Simulation summary

Q: What does r2SCAN meta-GGA give for Ba3Mn4Zn4As4Te5 [P-4m2]?
A: The volume of the conventional unit cell is 537.2 Å³ and the number of atoms in the cell is 20.

Q: What does AM05 give for ScInGaAl [Pmmm]?
A: The volume of the conventional unit cell is 73.74 Å³ and the number of atoms in the cell is 4.

Task: estimate the GGA-PBE result for RbAgUSe3 [Cmcm].
Answer: volume of the conventional unit cell 716.6 Å³, number of formula units Z 4 and volume per atom 29.86 Å³

Q: What does r2SCAN meta-GGA give for antiperovskite Ce3AlN [Pm-3m]?
A: The volume of the conventional unit cell (Z = 1) is 119.9 Å³.